Computed values

## tetragonal Ta₂Ni₄Al₃Ga₃ (No. 139)
BEEF-vdW results
volume of the unit cell: 329.8 Å³
number of formula units Z: 2

## monoclinic LaLuNb₂O₈ (No. 5)
PBE results
volume of the unit cell: 313.8 Å³
number of formula units Z: 2
volume per atom: 13.08 Å³

## tetragonal MnFe₆Co (No. 139)
PBE results
volume of the unit cell (Z = 2): 182.2 Å³

## cubic V₆RhGa (No. 200)
PBEsol results
volume of the unit cell: 105.0 Å³
number of formula units Z: 1
volume per atom: 13.12 Å³

## monoclinic FeCoAl₅ (No. 8)
r²SCAN results
volume of the unit cell: 198.4 Å³
number of formula units Z: 2

## tetragonal RbLiWO₄ (No. 82)
MACE-MPA-0 (machine-learned potential) results
volume of the unit cell (Z = 2): 280.5 Å³

## cubic YTiS₃ (No. 221)
PET-OMat-S (machine-learned potential) results
volume of the unit cell (Z = 1): 101.9 Å³
volume per atom: 20.38 Å³

## rhombohedral Sr₂BiI (No. 166)
r²SCAN+D3(BJ)-ATM results
volume of the unit cell (hexagonal axes, Z = 3): 485.8 Å³

## orthorhombic WAlO₄ (No. 65)
r²SCAN results
volume of the unit cell: 118.8 Å³
number of atoms in the cell: 12

## Ca2CoAu3 (C2/m)
PBEsol results
volume of the unit cell (12 atoms): 228.0 Å³
volume per atom: 19.00 Å³

## tetragonal SiGe (No. 82)
PET-OMAD-S (machine-learned potential) results
volume of the unit cell: 424.6 Å³
number of atoms in the cell: 20

## tetragonal CeNb₃O₉ (No. 107)
r²SCAN results
volume of the unit cell (26 atoms): 394.2 Å³
volume per atom: 15.16 Å³

## monoclinic La₄Ag₃Au (No. 6)
PBEsol results
volume of the unit cell: 215.7 Å³
number of atoms in the cell: 8
volume per atom: 26.97 Å³

## V5Ge (Cmmm)
PBEsol results
volume of the unit cell (Z = 2): 157.7 Å³

## Zr3CP (Cmcm)
r²SCAN results
volume of the unit cell (Z = 4): 333.2 Å³

## AgAuSn (I4/mmm)
PBEsol results
volume of the unit cell: 236.6 Å³
number of formula units Z: 4
volume per atom: 19.72 Å³